Computed values

| Formula | Symmetry | Theory | Result |
|---|---|---|---|
| rock-salt CdS | Fm-3m | r2SCAN meta-GGA | unit cell volume (Z = 4) 162.2 Å³ |
| Au7CuPd | No. 149 | MS1 | conventional cell volume 144.9 Å³; number of atoms in the cell 9 |
| 9R-barium metasilicate | - | PET-OMat-S (machine-learned potential) | unit cell volume (hexagonal axes) 552.2 Å³; number of formula units Z 9 |
| ScZrSnC | P-3m1 | r2SCAN meta-GGA | unit-cell volume 145.4 Å³; number of formula units Z 2 |
| BaAsO3 | Fm-3m | r2SCAN meta-GGA | unit cell volume 523.2 Å³; number of atoms in the cell 40 |
| MoSi2-type PdTi2 | - | DFT (PBEsol) | volume of the conventional unit cell 93.34 Å³; number of atoms in the cell 6 |
| GePt2Rh | No. 69 | r2SCAN meta-GGA | cell volume V 472.6 Å³; number of atoms in the cell 32; volume per atom 14.77 Å³ |
| Cu3S3Sb | No. 161 | r2SCAN meta-GGA | cell volume (hexagonal axes) 803.5 Å³; number of formula units Z 6 |
| AuPdSn | F-43m | PET-OMAD-S (machine-learned potential) | unit cell volume (12 atoms) 245.0 Å³ |
| BrCl3Cs2Rb2 | No. 99 | PET-MAD-S 1.6 (machine-learned potential) | unit cell volume 273.6 Å³; number of formula units Z 1; volume per atom 34.20 Å³ |
| Al2Ni | No. 11 | DFT-LDA | unit cell volume 76.34 Å³; number of formula units Z 2 |
| MgPb4Se2Te3 | No. 107 | r2SCAN meta-GGA | unit cell volume 633.1 Å³; number of atoms in the cell 20 |